First-principles data

When CoTi4(PO4)6 (R-3) is calculated with r2SCAN+U, the vibrational free energy at 50 K is 93 meV per atom, the vibrational free energy at 100 K is 92 meV per atom, the vibrational free energy at 200 K is 85 meV per atom, the vibrational free energy at 298 K is 73 meV per atom, the vibrational free energy at 600 K is 2 meV per atom and the vibrational free energy at 1000 K is -142 meV per atom.

We ran DFT (r2SCAN) on the (100) surface of Mg2LaSnGe (I4mm) (13.2 Å film) and found that its WF is 3.64 eV.

We ran r2SCAN+rVV10 with HSE06 band edges on F-43m BAs(111)B on P42/mnm TiO2(110) and found that its barrier height for holes going from BAs to TiO2 is 3.13 eV and its barrier height for electrons going from TiO2 to BAs is 1.51 eV.

We ran r2SCAN+rVV10 on TaSi2(10-10) on top of Zr3GeO8(101) and found that its minimum distance across the interface d_min is 1.76 Å and its interface dipole potential step ΔV is 0.95 eV.

We ran DFT (PBEsol) on GaAl2N3 (P63mc) (+1% biaxial strain parallel to (0001)) and found that its lowest optical phonon frequency at Γ (imaginary shown as negative) is 89.82 1/cm, its mean phonon thermal conductivity κ_ph at a temperature of 300 K is 137.1 W/m-K, its basal-plane (⊥ c) lattice thermal conductivity at room temperature is 165.2 W/m-K, its c-axis lattice thermal conductivity at room temperature is 81.06 W/m-K and its orientation-averaged phonon thermal conductivity at room temperature for isotopically pure material is 143.1 W/m-K.

When SrZrGeO5 (C2/c) is calculated with DFT (r2SCAN), the elastic stiffness C11 is 164 GPa, the elastic stiffness C12 is 66.0 GPa, the elastic stiffness C13 is 54.4 GPa, the elastic stiffness C22 is 263 GPa, the elastic stiffness C23 is 79.3 GPa and the elastic stiffness C33 is 186 GPa.

When Li3Tl3ZnBr8 (R-3m) is calculated with r2SCAN+rVV10, the energy above hull (E_hull) is 65 meV per atom, the cohesive energy per atom is 2.92 eV atom⁻¹, the ρ is 5.33 g/cm3 and the ΔH_f (incl. SOC) is -1.190 eV atom⁻¹.

We ran r2SCAN+rVV10 on the NaGeP(11-20) surface (P63mc) (5.4-Å-thick slab) and found that its surface electron affinity is 2.90 eV.